ordered Sn0.5Ge3.5C (I-4m2, tetragonal), +1.5% uniaxial strain along [100], other dimensions held by GFN1-xTB (tight binding) => DOS within ~0.2 eV of EF 0.204 states/eV per atom, strain energy 1.081 meV atom⁻¹, uniaxial stress σ (positive in tension) 1.341 GPa